DFT results

| Compound | Theory | Formation energy from the elements [eV atom⁻¹] |
|---|---|---|
| olivine-type NaSmGeO4 | r2SCAN meta-GGA | -2.64 |